Calculated properties

- Y10C4I11 (C2/m, No. 12): r2SCAN+rVV10, from the Fermi surface average plasma frequency ω_p 1.57 eV
- wurtz-kesterite Li2ZnSnS4: DFT-r2SCAN volume per atom 21.4 Å³/atom
- InAl2As3 (P3m1, No. 156), same cell size and shape as GaAl2As3: DFT-PBEsol calculated smallest direct gap 1.219 eV
- TaNb2Co8Ni (Pmm2, No. 25): PET-OMat-S (machine-learned potential) isotropic shear modulus μ (Hill approximation) 112.4 GPa, E_VRH 285.6 GPa, Poisson's ratio ν_H in the Hill approximation 0.271